Simulation summary

formula & symmetry & case & theory & remark & result \\
\hline
SrCa6La & C2/m & - & r2SCAN meta-GGA & - & resistivity times mean free path along worst axis 68.4 ×10⁻¹⁶ Ω m² \\
orthorhombic BaEr2CoO5 & Pnma & - & r2SCAN+U & - & electrons per atom (filled shells, O 2p) 5.1; band centre from the valence band top (filled shells, O 2p) -2.50 eV \\
Ta2Nb6V & P-1 & - & r2SCAN meta-GGA & - & mean Bader basin volume (Ta) 18.8 Å³; mean Bader basin volume (Nb) 17.8 Å³; mean Bader basin volume (V) 14.4 Å³ \\
hexagonal ErH3 & - & (10-10) surface, H termination above ErH2 & r2SCAN meta-GGA & - & outer atoms move out from slab middle (H) -0.20 Å \\
PO2 & P21/m & - & r2SCAN+rVV10 & - & electron mass (along b) 0.87 m_e; electron mass (at 20° from c) 2.2 m_e; electron mass (at 20° from the normal to the bc plane) 5.5 m_e \\
Ta4CoC2 & Cmcm & - & r2SCAN meta-GGA & - & nearest neighbours (Ta–C) 2.17 Å; nearest neighbours (Ta–Co) 2.48 Å \\
Pb4MgS2Se3 & R-3m & - & DFT (PBEsol) & doubtful: the gap is so narrow that the bands may be inverted & electron effective mass 0.22 electron masses \\
orthorhombic Ba2ZnF6 & Cmce & - & r2SCAN meta-GGA & - & energy above hull 0.0 meV/atom; cohesive energy 4.87 eV/atom; density 5.56 g/cm³ \\
MgZr4Cu & P4/mmm & - & r2SCAN meta-GGA & - & reflectance (450 nm) 60 %; reflectance (550 nm) 56 %; reflectance (633 nm) 60 %; reflectance (650 nm) 61 % \\
purple plague (AuAl2) & Fm-3m & Al 2p3/2 core level & HSE06 hybrid DFT & - & binding energy from the Fermi level 73.10 eV \\
orthorhombic RbZnAuTe2 & Cmme & (010) in-plane biaxial strain of +2.4%, no out-of-plane cell relaxation & HSE06 hybrid DFT & - & calculated smallest direct gap 2.553 eV; energy relative to the unstrained cell 4.154 meV/atom; mean in-plane stress, positive in tension 0.821 GPa \\
monoclinic Y2Sc3Ru2 & C2/m & - & r2SCAN meta-GGA & - & resistivity times mean free path along worst axis 29.5 ×10⁻¹⁶ Ω m² \\
cubic ordered Mg0.25Hg0.75S & P-43m & - & r2SCAN+rVV10 & - & distance to the next valence band 0.00 eV \\
trigonal Sr3Ga3SbSi2O14 & P321 & electrons & r2SCAN+SOC & - & Seebeck coefficient at 600 K (doping 1e+18 per cm³) -479 μV/K; Seebeck coefficient at 600 K (doping 1e+19 per cm³) -284 μV/K; Seebeck coefficient at 600 K (doping 1e+20 per cm³) -114 μV/K \\
trigonal Rb3Mg2SnCl9 & P-3m1 & - & r2SCAN+rVV10 & - & energy above hull 33 meV/atom; cohesive energy 3.49 eV/atom; density 3.01 g/cm³; formation energy with spin-orbit coupling -2.066 eV/atom \\
cubic LuNi4Cd & F-43m & (110) surface, half a plane of Ni termination above LuNi2Cd & r2SCAN meta-GGA & - & work function 4.14 eV \\
orthorhombic AgSO4 & Pnma & - & r2SCAN meta-GGA & - & field gradient Vzz (Ag) -12.8 ×10²¹ V/m²; field gradient's asymmetry (Ag) 0.31; field gradient Vzz (S) -2.78 ×10²¹ V/m²; field gradient's asymmetry (S) 0.94; quadrupole coupling size (S) 4.66 MHz; highest NQR line (S) 2.65 MHz \\
monoclinic Sr3W2O9 & C2/c & point defect O_i & r2SCAN with HSE06 band edges & - & transition level above valence band (0/-2) 2.09 eV; transition level below conduction band (0/-2) 2.21 eV \\
monoclinic PdAu2Ge4 & P2/m & - & r2SCAN meta-GGA & - & reflectance (450 nm) 61 %; reflectance (550 nm) 65 %; reflectance (633 nm) 65 %; reflectance (650 nm) 65 % \\
tetragonal MgPt4 & I4/m & - & r2SCAN meta-GGA & - & volume 15.3 Å³ per atom \\
rhombohedral Sc2CoNi3 & R-3m & - & r2SCAN meta-GGA & - & resistivity times mean free path along worst axis 15.9 ×10⁻¹⁶ Ω m²; spin polarisation of current 29 % \\
tetragonal La8IrPt5 & I-4 & - & rVV10 & doubtful: it includes the strain energy of another functional's geometry & formation energy -1.01 eV per atom \\
NiRh4Zn2Ge & P4/mmm & - & r2SCAN meta-GGA & - & electrons per atom (filled shells, Ge 4s) 1.4; band centre from the Fermi level (filled shells, Ge 4s) -9.97 eV; electrons per atom (filled shells, Ge 4p) 2.9; band centre from the Fermi level (filled shells, Ge 4p) -4.85 eV \\
rhombohedral Sb2TeSe2 & R3m & - & r2SCAN+SOC & The undoped crystal's own electrons and holes change the coefficient by 10 μV/K or more up to 10¹⁹ per cm³ at 600 K and up to 10²⁰ at 900 K, and the second set's often at heavier doping and lower temperature too. Those values hang on the gap, and on giving electrons and holes the same relaxation time. r2SCAN usually makes a gap too narrow. HSE06 gives these bands a gap of 0.32 eV & undoped conductivity over relaxation time (a, 300 K) 0.019 ×10¹⁸ per Ω m s; undoped conductivity over relaxation time (a, 600 K) 0.51 ×10¹⁸ per Ω m s; undoped conductivity over relaxation time (a, 900 K) 2.2 ×10¹⁸ per Ω m s; undoped conductivity over relaxation time (c, 300 K) 0.0094 ×10¹⁸ per Ω m s; undoped conductivity over relaxation time (c, 600 K) 0.25 ×10¹⁸ per Ω m s; undoped conductivity over relaxation time (c, 900 K) 1.0 ×10¹⁸ per Ω m s \\
tetragonal Ta4Pd & I4/m & - & EAM (force field) & without LO-TO splitting & highest zone-center phonon 163 cm⁻¹ \\
Tl2PaTaO6 & Fm-3m & - & r2SCAN meta-GGA & - & volume 14.9 Å³ per atom \\
monoclinic Bi2(SO4)(TeO3)2 & C2/c & point defect H_i & r2SCAN with HSE06 band edges & - & zero phonon line (hole capture at charge -1) 2.96 eV; relaxation energy (hole capture at charge -1) 1.24 eV; emission peak if radiative (hole capture at charge -1) 1.72 eV; emission width at 300 K (hole capture at charge -1) 0.71 eV \\
tetragonal NaAgCdSnS4 & I-4 & - & r2SCAN meta-GGA & doubtful & hole mass (harmonic mean over directions) 0.662 m_e \\
Mg2Si(111) [Fm-3m]/RbLaO2(10-14) [R-3m] heterostructure, fit 3 & - & - & r2SCAN+rVV10 with HSE06 band edges & - & valence offset (film less substrate) 3.65 eV; conduction offset (film less substrate) -0.554 eV \\
triclinic MnCrOF2 & P1 & - & r2SCAN+U & - & density 4.21 g/cm³; energy above competing phases 63 meV/atom \\
orthorhombic YNi3B & Imma & - & r2SCAN meta-GGA & - & permittivity at 633 nm (ε1) -8.2; permittivity at 633 nm (ε2) 20 \\
tetragonal ordered PbZr0.25Ti0.75O3 & I4mm & point defect Bi_Pb, growth conditions giving the lowest defect formation energy & r2SCAN with HSE06 band edges & further charges may be stable & formation energy with Fermi level in mid gap -0.06 eV \\